Computed values

tetragonal Ca1 Cl4 Cs2 in I4/mmm by r²SCAN+D4 → conventional cell volume 495.7 Å³, number of formula units Z 2, volume per atom 35.41 Å³
orthorhombic Pd3 Se1 in Cmcm by DFT (PBEsol) → unit cell volume (Z = 4) 254.0 Å³